According to r²SCAN, CuCaBaF7 (No. 14) has a gap slope with pressure of -18.2 meV/GPa, a calculated gap slope with log volume of 1.07 eV, a calculated least direct gap slope with log volume of 0.68 eV, a log moment slope with log volume of 0.04 and a hydrostatic bulk modulus of 59.0 GPa. According to r²SCAN, YHf4Ir5 (P4/mmm) has an interband ε2 (3 eV) of 11 and an interband ε2 (5 eV) of 15.